Computed values

CaSn(AsO4)2 [C2/m] by r²SCAN+SOC → r2SCAN band gap with spin-orbit coupling 3.18 eV
cubic C (100)/CaPdF6 (10-11) by r²SCAN+rVV10 → work per unit area to separate the interface into two free surfaces 1.67 J/m2, shortest film–substrate distance 1.35 Å, interfacial dipole shift -0.83 eV
Co8Ni [I4/mmm], point defect V_Co[0] (next to 10 Co and 2 Ni), periodic cell with 27 atoms by hybrid DFT (HSE06) (remark: doubtful: the cells may be in different spin or electronic states, so their differences needn't come from the stated change) → density of states within about 0.4 eV of the Fermi energy 0.277 states/eV per atom, DOS spin polarization near EF -42.85 %, total spin moment per cell 47.28 μ_B, maximum site-projected spin moment 2.135 μ_B
VIr deposited on GaAs (001) by DFT (r2SCAN) → interface energy per unit area 1.43 J/m2